Within r²SCAN, Ti4Sb3 (I-43d) is found to have an electron occupation of the 3d subshell per titanium atom of 3.1, a normalized first moment of the occupied Ti 3d projected density of states about EF of -1.77 eV, an electron occupation of the 5s subshell per antimony atom of 1.5, a normalized first moment of the occupied Sb 5s projected density of states about EF of -10.38 eV, an electron occupation of the 5p subshell per antimony atom of 3.8 and a normalized first moment of the occupied Sb 5p projected density of states about EF of -3.75 eV. CaLaMgTaO6 (Pc) was studied in r²SCAN (remark: signs depend on the cell's orientation), where its NLO coefficient d32 equals 2.32 pm/V, its NLO coefficient d31 equals -1.83 pm/V, its NLO coefficient d33 equals 0.79 pm/V, its NLO coefficient d12 equals -0.69 pm/V, its NLO coefficient d11 equals 0.68 pm/V and its NLO coefficient d13 equals -0.58 pm/V. Br migration by the interstitial mechanism in SiO2 (P3221) (α-quartz, charge -1) was studied in r²SCAN (remark: The lowest form's or the saddle's largest moves, in the smaller cell and then in HSE06, add up to over 0.8 Å, so HSE06's value is less sure), where its migration energy (Em) parallel to [0 0 1] equals 0.18 eV and its upper bound to the energy barrier for migration in three dimensions equals 1.11 eV. Cd1 Mg1 Se1 Te1 (Cc, monoclinic) was studied in r²SCAN+rVV10 and r²SCAN, where its centre of the most intense infrared absorption band equals 284 cm⁻¹, its IIR of the strongest band equals 159 km/mol, its total IR intensity equals 838 km/mol and its maximum polar-mode LO frequency ωLO equals 308 cm⁻¹.